First-principles data

PET-OMAD-S+D3(BJ) (machine-learned potential) predicts that ScAs3Se4Te2 (space group Cm) has a conventional cell volume of 461.6 Å³, a number of formula units Z of 2 and a volume per atom of 23.08 Å³.

GFN1-xTB (tight binding) predicts that ZrTi3Se8 (space group Cmmm) (remark: doubtful: it relaxed to a cell whose proportions differ from the given one's by over 8%) has a conventional cell volume of 531.9 Å³ and a number of atoms in the cell of 24.

r2SCAN predicts that CeMgSn2 (space group I-42m) has a conventional cell volume (Z = 8) of 854.7 Å³.

r2SCAN gives SrLiZnAs2 (space group I-4m2) a conventional cell volume (10 atoms) of 207.5 Å³ and a volume per atom of 20.75 Å³.